Calculated properties

| Formula | Space group | Theory | Result |
|---|---|---|---|
| Nb8GaC4 | C2/m | DFT-r2SCAN | phonon-limited resistivity at 300 K along the most conductive direction (r2SCAN) 52.85 μΩ·cm |
| Hf3BSe2 | P63/mmc | DFT-r2SCAN | phonon-limited resistivity at 300 K along the most conductive direction (r2SCAN) 15.78 μΩ·cm; maximum-to-minimum directional resistivity ratio from the r²SCAN functional 4.77; r2SCAN electron-phonon resistivity at 77 K in the Ziman approximation 3.05 μΩ·cm; r2SCAN phonon-limited TCR at 300 K 0.399 % per K; τ_Drude(300 K) 17.2 fs; plasma energy ħω_p (r2SCAN) 3.65 eV |
| LaIr₂As₂ | P4/nmm | DFT-r2SCAN | phonon-limited resistivity at 300 K along the most conductive direction (r2SCAN) 49.37 μΩ·cm |